DFT results

When tetragonal Ca$_{5}$Ge$_{2}$As (I4/mcm) is calculated with r2SCAN, the electron count per formula unit in the interstitial region is 0.38. When orthorhombic Ba$_{2}$SrCa$_{7}$ intermetallic (Cmmm) is calculated with r2SCAN, the electron count per formula unit in the interstitial region is 0.53.